{"compound": "Sc5Ge3", "space_group": "P63/mcm, #193", "method": "r2SCAN meta-GGA", "cell volume V [Å³]": 321.9, "number of atoms in the cell": 16}
{"compound": "UHf3C4", "space_group": "C2/m, #12", "method": "r2SCAN meta-GGA", "conventional cell volume (96 atoms) [Å³]": 1273}
{"compound": "MgSbF5", "space_group": "P-1, #2", "method": "r2SCAN+rVV10", "unit-cell volume (Z = 2) [Å³]": 193.5}
{"compound": "Sc3NiSi2", "space_group": "Pnma, #62", "method": "r2SCAN meta-GGA", "unit cell volume (24 atoms) [Å³]": 433.9}
{"compound": "C4Cl3CoO4Si", "space_group": "R3", "method": "rVV10", "cell volume (hexagonal axes) [Å³]": 730.1, "number of formula units Z": 3}
{"compound": "BiRuFe2O6", "space_group": "R3, #146", "method": "PET-OMat-S (machine-learned potential)", "remark": "not the ground state", "unit cell volume (hexagonal axes) [Å³]": 359.0, "number of formula units Z": 3}
{"compound": "PbHgSeTe", "space_group": "P3m1, #156", "method": "PET-MAD-S 1.6 (machine-learned potential)", "volume of the conventional unit cell (12 atoms) [Å³]": 451.9, "volume per atom [Å³]": 37.66}
{"compound": "Hf6C2O", "space_group": "P-31m, #162", "method": "MACE-MPA-0 (machine-learned potential)", "volume of the unit cell [Å³]": 143.3, "number of formula units Z": 1}
{"compound": "FeAsO4", "space_group": "Cc, #9", "method": "r2SCAN+U", "unit cell volume [Å³]": 433.0, "number of formula units Z": 4, "volume per atom [Å³]": 18.04}
{"compound": "FeCu3", "space_group": "P4/mmm, #123", "method": "DFT (PBEsol)", "unit cell volume [Å³]": 45.86, "number of formula units Z": 1}
{"compound": "BaV6O11", "space_group": "P63/mmc, #194", "method": "HSE06+D3", "cell volume V (36 atoms) [Å³]": 381.6}
{"compound": "delafossite AgInO2", "space_group": "R-3m", "method": "PET-OMat-S (machine-learned potential)", "unit cell volume (hexagonal axes, 12 atoms) [Å³]": 184.6}
{"compound": "Bi2In3S7", "space_group": "Cmc21, #36", "method": "r2SCAN+rVV10", "cell volume V [Å³]": 1177, "number of formula units Z": 4}
{"compound": "HgZnTe2", "space_group": "R3m, #160", "method": "rev-vdW-DF2", "unit cell volume (hexagonal axes) [Å³]": 397.4, "number of formula units Z": 3, "volume per atom [Å³]": 33.12}
{"compound": "Li4TaV2Mo5N12", "space_group": "P321", "method": "DFT (PBEsol)", "unit cell volume (24 atoms) [Å³]": 220.3}
{"compound": "Hf2Ag", "space_group": "I4/mmm, #139", "method": "DFT (PBEsol)", "conventional cell volume [Å³]": 119.7, "number of formula units Z": 2, "volume per atom [Å³]": 19.95}